SOGGA predicts that Sn substituting for Hf in trigonal HfTaN₂ [P3̄m1] (substitution level 1/9) has a density of states within about 0.4 eV of the Fermi level of 0.351 states/eV per atom.
r2SCAN + spin-orbit coupling gives orthorhombic CoMnTe [Cmcm] an orbital moments (spins along a, Co) of 0.036 μB.
r2SCAN+rVV10 gives cubic La₆YTe₈ [Fm3̄m] (remark: metallic, and in good metals electrons carry most of the heat) a bulk over shear modulus of 1.98, a longitudinal sound speed of 3.77 km/s, a transverse sound speed of 2.07 km/s, a mean sound speed of 2.31 km/s, a Debye temperature of 210 K and a minimum lattice thermal conductivity of 0.41 W/(m K).
r2SCAN+rVV10 shifted to the HSE06 gap gives triclinic C₁₈H₂₆N₂O₁₀P₂ [P1̄] an onset of direct absorption at 1 per μm of 5.18 eV, a computed onset above band gap of 0.52 eV, an onset of direct absorption at 10 per μm of 5.53 eV, a direct absorption at 589 nm of 0.00 per μm and an efficiency of an ideal solar cell 0.5 μm thick by direct absorption of 0.0 %.
r2SCAN + spin-orbit coupling predicts that monoclinic LaCuSnSe₃ [P2₁/m] (remark: The undoped crystal's own electrons and holes change the coefficient by 10 μV/K or more up to 10¹⁸ per cm³ at 900 K, and the second set's often at heavier doping and lower temperature too. Those values hang on the gap, and on giving electrons and holes the same relaxation time. r2SCAN usually makes a gap too narrow) has a undoped Seebeck coefficient (600 K) of -196 μV/K and a undoped Seebeck coefficient (900 K) of -200 μV/K.
r²SCAN predicts that Hg2ZnS3 [Cmc21] has a mass that the first step gives off as S of 11.4 %.
r2SCAN+rVV10 predicts that a Pt(111)/Al-terminated Ti₂AlN(0001) stack has a spacing of 2.12 Å.
r²SCAN gives Cs3ThF7 [Cm] an energy above hull of 17 meV/atom, a cohesive energy of 4.96 eV/atom, a density of 4.59 g/cm³ and a formation energy with spin-orbit coupling of -3.673 eV/atom.
r²SCAN gives tetragonal Cu₂CdGeTe₄ [I4̄2m] (uniaxially strained by +2% along [001]) (remark: doubtful: the gap is so narrow that the bands may be crossed or inverted) a computed smallest direct gap of 0.102 eV.
r²SCAN predicts that tetragonal Rh₄CuAl₅ [P4/mmm] has a states at the Fermi level per eV per atom of its element (Rh 4d) of 0.29, a states at the Fermi level per eV per atom of its element (Cu 3d) of 0.054 and a states at the Fermi level per eV per atom of its element (Al 3p) of 0.13.
HSE gives the (001) monoclinic ScIrGa₂ surface [P2₁/m] (4.8 Å thick film) a computed band gap of 0.00 eV.
r²SCAN predicts that Sc4Zn3Ge [R-3m] has a reflectance (450 nm) of 48 %, a reflectance (550 nm) of 50 %, a reflectance (633 nm) of 53 % and a reflectance (650 nm) of 54 %.